DFT results

According to r²SCAN+rVV10, B<sub>0.46</sub>H<sub>0.38</sub>N<sub>0.16</sub> glass (ρ = 1.966 g/cm³) (remark: a learned potential made the glass) has a harmonic heat capacity at 100 K of 0.195 J g⁻¹ K⁻¹, a harmonic heat capacity at 150 K of 0.399 J g⁻¹ K⁻¹, a harmonic heat capacity at 200 K of 0.642 J g⁻¹ K⁻¹, a harmonic heat capacity at 250 K of 0.899 J g⁻¹ K⁻¹, a harmonic heat capacity at 300 K of 1.15 J g⁻¹ K⁻¹ and a harmonic heat capacity at 400 K of 1.57 J g⁻¹ K⁻¹.
At the r2SCAN level, D024 TiPt3 (P63/mmc) shows a single-crystal elastic constant C11 of 428 GPa, a single-crystal elastic constant C12 of 181 GPa, a single-crystal elastic constant C13 of 167 GPa, a single-crystal elastic constant C33 of 441 GPa and a single-crystal elastic constant C44 of 94.9 GPa.
At the r²SCAN+rVV10 level, monoclinic HgVBr4 (#12) (remark: not the ground state; doubtful: it includes the strain energy of another functional's geometry) shows a formation energy of -1.11 eV/atom.
At the r2SCAN level, HfCo<sub>3</sub>Si<sub>2</sub> (P6/mmm, No. 191) shows a ⟨ε<sub>2</sub>^inter⟩ (800–2500 nm) of 26.